Calculated properties

We ran r2SCAN+rVV10 on Sr3CaS4 in Cmmm (at 600 K) and found that its lattice contribution to the thermal conductivity along a within one grain of size 100 nm is 2.6 W m-1 K-1, its κL along b in a single 100 nm grain is 2.4 W m-1 K-1 and its κL ∥ c (within one 100 nm grain) is 3.1 W m-1 K-1.
We ran r2SCAN+rVV10 on Cu2HgSnTe3Se in Cm, no. 8 (300 K) and found that its lattice contribution to the thermal conductivity along a within one grain of size 100 nm is 1.4 W m-1 K-1, its κL along b in a single 100 nm grain is 1.3 W m-1 K-1 and its κL ∥ c (within one 100 nm grain) is 1.0 W m-1 K-1.
When γ-P3N5 (300 K) is calculated with r²SCAN, the lattice contribution to the thermal conductivity along a within one grain of size 100 nm is 96 W m-1 K-1, the κL along b in a single 100 nm grain is 16 W m-1 K-1 and the κL ∥ c (within one 100 nm grain) is 14 W m-1 K-1.
We ran r²SCAN on Mg2PdO4 in Cmmm (at 600 K) and found that its lattice contribution to the thermal conductivity along a within one grain of size 100 nm is 5.3 W m-1 K-1, its κL along b in a single 100 nm grain is 4.1 W m-1 K-1 and its κL ∥ c (within one 100 nm grain) is 17 W m-1 K-1.